DFT results

1. monoclinic C4H6B12Cs2I12N2 in C2/m, monoclinic: r2SCAN + SOC valence spin splitting 0.00 meV, valence spin splitting coefficient α 0.00 eV Å, conduction spin splitting 0.00 meV, conduction spin splitting coefficient α 0.00 eV Å
2. Co2ZnGa in I4/mmm, (001) surface, ending in half a plane of Co over ZnGa: r2SCAN meta-GGA work function 4.16 eV
3. monoclinic Sr2Ru2CP2 in C2/m, monoclinic: r2SCAN meta-GGA bulk modulus 90 GPa
4. tetragonal Y2Ru5GeSi2 in P4/mbm, tetragonal: r2SCAN meta-GGA interband ε2 (0.5 eV) 34, interband ε2 (0.75 eV) 14, interband ε2 (1 eV) 8.0, interband ε2 (1.25 eV) 12, interband ε2 (1.5 eV) 17, interband ε2 (2 eV) 16
5. hexagonal V3AsTe3 (11-20) surface in P63/m, hexagonal, outermost layer Te, subsurface Te, VTe and V: r2SCAN meta-GGA surface energy 0.70 J/m2
6. LiBaLaS3 in Pnma: r2SCAN meta-GGA field gradient Vzz (Li) 0.111 ×10²¹ V/m², field gradient's asymmetry (Li) 0.32, quadrupole coupling size (Li) 0.107 MHz, highest NQR line (Li) 0.055 MHz, field gradient Vzz (Ba) 2.58 ×10²¹ V/m², field gradient's asymmetry (Ba) 0.05
7. hexagonal Y2HfCu6 in P6/mmm, hexagonal: r2SCAN+D3(BJ)-ATM+SOC volume 16.7 Å³/atom
8. rhombohedral K2LiMoCl6 in R-3m, rhombohedral: r2SCAN+U+rVV10 electrons per atom (filled shells, K 3p) 6.0, band centre from the valence band top (filled shells, K 3p) -12.45 eV, electrons per atom (filled shells, Mo 4d) 4.6, band centre from the valence band top (filled shells, Mo 4d) -2.68 eV, electrons per atom (filled shells, Cl 3p) 5.6, band centre from the valence band top (filled shells, Cl 3p) -2.30 eV
9. defect chalcopyrite CdAl2Te4, Te_i center, in the growth environment that most promotes this defect: r2SCAN+rVV10 with HSE06 band edges (remark: further charges may be stable) formation energy with Fermi level at valence band top (charge +4) 1.50 eV, formation energy with Fermi level at valence band top (charge +3) 1.02 eV, formation energy with Fermi level at valence band top (charge +2) 0.75 eV, formation energy with Fermi level at valence band top (charge +1) 1.38 eV, formation energy with Fermi level at valence band top (charge 0) 2.08 eV, formation energy with Fermi level at valence band top (charge -1) 4.34 eV
10. cubic Ba2FeSbO6 in Fm-3m, cubic: r2SCAN+U electrons per atom (filled shells, Ba 5p) 5.9, band centre from the valence band top (filled shells, Ba 5p) -10.12 eV, electrons per atom (filled shells, Fe 3d) 5.7, band centre from the valence band top (filled shells, Fe 3d) -5.74 eV, electrons per atom (filled shells, Sb 5s) 0.7, band centre from the valence band top (filled shells, Sb 5s) -8.06 eV
11. rhombohedral LuMg2Cr3S8 in R-3m, rhombohedral: r2SCAN meta-GGA quadrupole coupling size (Mg) 0.886 MHz, highest NQR line (Mg) 0.266 MHz, field gradient Vzz (Cr) 1.57 ×10²¹ V/m², field gradient's asymmetry (Cr) 0.37, quadrupole coupling size (Cr) 5.70 MHz, highest NQR line (Cr) 2.91 MHz
12. rhombohedral In2GaB6 in R-3m, rhombohedral: HSE06 hybrid DFT density of states within about 0.2 eV of the Fermi level 0.166 states/eV per atom
13. monoclinic ordered Mg0.25Zn0.75O in Cm, monoclinic, Al_Mg center, in the growth environment that most promotes this defect: r2SCAN with HSE06 band edges formation energy with Fermi level in mid gap -1.08 eV
14. tetragonal V2WRu in P4/mmm, tetragonal: r2SCAN meta-GGA electrons per atom (filled shells, V 3d) 3.8, band centre from the Fermi level (filled shells, V 3d) -2.42 eV, electrons per atom (filled shells, W 5d) 5.1, band centre from the Fermi level (filled shells, W 5d) -2.72 eV, electrons per atom (filled shells, Ru 4d) 7.3, band centre from the Fermi level (filled shells, Ru 4d) -3.34 eV
15. orthorhombic Y2InSbO7 in Imma, orthorhombic: r2SCAN meta-GGA rms displacement along one axis at 0 K (Y) 0.039 Å, rms displacement along one axis at 0 K (In) 0.031 Å, rms displacement along one axis at 0 K (Sb) 0.027 Å, rms displacement along one axis at 0 K (O) 0.056 Å
16. rhombohedral HfAs in R3m, rhombohedral, Zr_Hf center (site 2 of 2), 1 in every 14 substituted: r2SCAN meta-GGA density of states within about 0.4 eV of the Fermi level 0.263 states/eV per atom
17. HfMn4Ga in F-43m: r2SCAN meta-GGA shear modulus 67.3 GPa, Young's modulus 159 GPa, Poisson ratio 0.18, density 9.01 g/cm³, hydrostatic bulk modulus 82.4 GPa, universal anisotropy index 0.14
18. hexagonal CrSn2 in P6222, hexagonal: DFT (PBEsol) (remark: not the ground state; without LO-TO splitting) highest zone-center phonon 190 cm-1
19. tetragonal BaSrMn2O5 in P4/mmm, tetragonal: r2SCAN+U gap slope with pressure 6.5 meV/GPa, calculated gap slope with log volume -0.82 eV, log moment slope with log volume 0.31, hydrostatic bulk modulus 127 GPa
20. monoclinic Nb4BSe5 in C2/m, monoclinic: r2SCAN meta-GGA field gradient Vzz (B) -0.41 ×10²¹ V/m², field gradient's asymmetry (B) 0.33, quadrupole coupling size (B) 0.402 MHz, highest NQR line (B) 0.205 MHz
21. monoclinic Ba4AgBi in C2/c, monoclinic: r2SCAN meta-GGA net spin moment (with spin-orbit coupling) 0.87 μB per formula unit
22. tetragonal Si2BP in P-4m2, tetragonal: r2SCAN meta-GGA shear modulus 104 GPa, Young's modulus 244 GPa
23. AlGaN2(010) [wurtzite (10-10)] on an AlN(10-10) substrate: r2SCAN+rVV10 with HSE06 band edges valence offset (film less substrate) 0.377 eV, conduction offset (film less substrate) -0.879 eV
24. tetragonal Cu2BeSiTe4 in I-42m, tetragonal: HSE06 hybrid DFT complexity factor of the electrons in HSE06 1.9, electron mass in HSE06, in the lightest direction 0.24 mₑ, electron mass in HSE06, in the heaviest direction 0.43 mₑ, least vertical distance from the electrons' band to the next, near its edge, in HSE06 1.44 eV, assured complexity factor of the electrons in HSE06 1.9, assured density-of-states mass of the electrons in HSE06 0.44 mₑ